Simulation summary

* LiCl3·2H2O (P1): r2SCAN+rVV10 volume 15.1 Å³/atom